1. Al₂CaTe₄ (space group Cccm): r²SCAN+rVV10 distance to the next valence band 0.00 eV
2. CsSeO₂Cl (space group P2₁/m): DFT (r2SCAN) distance to the next valence band 0.00 eV
3. LiBa2B5O10 (space group P21/m): DFT (r2SCAN) distance to the next valence band 0.00 eV
4. Sr3CoInO6 (space group R-3c): r²SCAN+U distance to the next valence band 0.02 eV
5. NaGa2I3 (space group I4/mmm): r²SCAN+rVV10 distance to the next valence band 0.18 eV
6. K2HgTeSe (space group P21/m): r²SCAN+rVV10 distance to the next valence band 0.16 eV
7. Ca3Ta2O8 (space group C2/c): DFT (r2SCAN) distance to the next valence band 0.18 eV
8. ZrTb₂K₂Se₆ (space group C2/m): r²SCAN+rVV10 distance to the next valence band 0.01 eV